Formula & Space group & System & Method & Remark & Result \\
\hline
Sc5Sb4Se & R-3m & - & r2SCAN+rVV10 & - & mass density 5.44 g/cm^3; energy relative to competing phases 14 meV per atom; cohesive energy 4.76 eV atom⁻¹; density of states at the Fermi level 0.25 per eV per atom \\
Mg$_3$NiPd$_2$ & P4/mmm & - & r²SCAN & - & Ni 3d partial density of states at the Fermi level per eV per Ni atom 0.41; Pd 4d partial density of states at the Fermi level per eV per Pd atom 0.18 \\
Mg2Zr2Zn & I4/mmm & (001) surface, 10.3 Å film & HSE06 & - & vacuum work function 2.84 eV \\
TiAl-ended Ti$_3$AlN (001) (antiperovskite structure) with a Pb (111) overlayer & - & - & r2SCAN+rVV10 & - & work of separation 1.73 J m⁻²; interfacial work of adhesion (bounded above by 2γ of the metal) 0.93 J m⁻²; θ$_c$ 0 degrees; interface distance d$_{int}$ 2.40 Å \\
GaAl2N3 & Cm & C on N's site, site 2a at 0.85 0 0.82, in the growth that favours it most & r2SCAN with HSE06 band edges & - & defect formation energy E^f for a mid-gap Fermi level 2.20 eV \\
Rb$_4$PaF$_{10}$ & C2/m & - & r²SCAN & - & distance between nearest fluorine atoms 2.00 Å; minimum Pa–F interatomic distance 2.21 Å; minimum Rb–F interatomic distance 2.73 Å \\
InTiO3 & P-31m & - & r2SCAN+U & - & calculated bandgap energy 2.51 eV \\
TaPdAl & I4mm & - & rev-vdW-DF2 & - & cell volume per atom 15.6 Å³ per atom \\
CsNaMnBr4 & P21/m & - & r2SCAN+U+rVV10 & - & DOS effective mass m$_d$* of the conduction band 0.42 mₑ; effective DOS N$_c$ (T = 300 K) 6.9e+18 per cm³; energy difference from the first conduction band to the next with the same spin 0.23 eV; m$_h$* 1.7 mₑ; hole DOS effective mass 6.1 mₑ; effective density of states in the valence band at 300 K 3.8e+20 per cm³ \\
InSbSSe$_2$ & P3m1 & sheet, 3-layer & r2SCAN+D3(BJ) & - & cleaving energy 0.38 J m⁻² \\
La8NiIr3Au4 & R-3m & - & r²SCAN & - & La 5d partial density of states at the Fermi level per eV per La atom 0.58; La 4f partial density of states at the Fermi level per eV per La atom 0.070; Ni 3d partial density of states at the Fermi level per eV per Ni atom 0.11; Ir 5d partial density of states at the Fermi level per eV per Ir atom 0.082; Au 5d partial density of states at the Fermi level per eV per Au atom 0.029 \\
Ta2N & P-31m & Ru substituting for Ta, 1 in 18 & optB88-vdW & doubtful: it includes the strain energy of another functional's geometry & substitution energy 2.03 eV \\